{"compound": "tetragonal GaZn5Nb2", "space_group": "I4/mmm, no. 139", "method": "DFT-r2SCAN", "electrical resistivity of a square nanowire 8 nm wide at room temperature (r2SCAN) [μΩ-cm]": 25.4}
{"compound": "cubic AlPtLi2", "space_group": "F-43m, no. 216", "method": "DFT-r2SCAN", "electrical resistivity of a square nanowire 8 nm wide at room temperature (r2SCAN) [μΩ-cm]": 20.1}
{"compound": "rhombohedral Al2CuHo", "space_group": "R-3m, no. 166", "method": "DFT-r2SCAN", "electrical resistivity of a square nanowire 8 nm wide at room temperature (r2SCAN) [μΩ-cm]": 46.2}
{"compound": "hexagonal ZrCaB4", "space_group": "P6/mmm, no. 191", "method": "DFT-r2SCAN", "electrical resistivity of a square nanowire 8 nm wide at room temperature (r2SCAN) [μΩ-cm]": 29.1}